Simulation summary

Ba4CmIr3O12 (#12); r²SCAN; energy above hull (E_hull) 0.0 meV per atom; cohesive energy 5.55 eV per atom; electronic density of states at the Fermi level N(EF) 0.35 per eV per atom; band-structure Sommerfeld coefficient γ_band 0.99 ×10⁻⁴ k_B/K per atom; crystallographic density Dx 8.71 g/cm^3; total moment μ_tot 0.00 μB per formula unit
TmCo3Be2 (#191); r²SCAN, harmonic; r2SCAN phonon entropy Sph(298 K) 148.2 J/(mol K); r2SCAN frequency of the highest-lying Γ phonon before the LO-TO correction 574 cm-1; r2SCAN most negative phonon frequency (0 if no imaginary modes) 0 cm-1; r2SCAN frequency of the lowest optical mode at Γ (negative values denote imaginary frequencies) 94 cm-1; mode-averaged phonon frequency ω_avg from the r2SCAN meta-GGA 272 cm-1; r2SCAN-calculated energy of zero-point motion 50.6 meV per atom
HfPd6Te (P4/mmm); r²SCAN; energy above hull (E_hull) 57 meV per atom; cohesive energy 4.69 eV per atom; electronic density of states at the Fermi level N(EF) 0.54 per eV per atom; band-structure Sommerfeld coefficient γ_band 10.24 mJ/(mol K²); crystallographic density Dx 12 g/cm^3; E_form (SOC) -0.534 eV per atom
ScMn2 (#227); r²SCAN; energy above hull (E_hull) 0.0 meV per atom; cohesive energy 3.63 eV per atom; electronic density of states at the Fermi level N(EF) 0.65 per eV per atom; band-structure Sommerfeld coefficient γ_band 4.62 mJ/(mol K²); crystallographic density Dx 4.94 g/cm^3
LaPd2SiH (#63); r²SCAN; energy above hull (E_hull) 0.0 meV per atom; cohesive energy 4.68 eV per atom; electronic density of states at the Fermi level N(EF) 0.30 per eV per atom; band-structure Sommerfeld coefficient γ_band 3.50 mJ/(mol K²); crystallographic density Dx 7.93 g/cm^3
Ta2Sn (#139); PET-OMAD-S (machine-learned potential); softest optical mode frequency at q = 0 (negative if unstable) 134.2 cm-1; linear CTE α_avg (300 K) 7.631 ×10⁻⁶ K⁻¹; linear thermal expansivity normal to the c-axis at 300 K 2.998 ×10⁻⁶ K⁻¹; αc at 300 K 16.90 ×10⁻⁶ K⁻¹; thermodynamic Grüneisen parameter γth at 300 K 1.845; heat capacity Cp at 300 K 73.14 J/(mol K)
TaNbVN3 (#156), +0.5% (0001) biaxial strain; PBEsol+DMFT; coefficient of the T-linear term in the electronic heat capacity 1.020 mJ/(mol K²)
YFeAl3 (#62); r²SCAN; energy above hull (E_hull) 88 meV per atom; cohesive energy 4.29 eV per atom; electronic density of states at the Fermi level N(EF) 0.37 per eV per atom; band-structure Sommerfeld coefficient γ_band 4.40 mJ/(mol K²); crystallographic density Dx 4.19 g/cm^3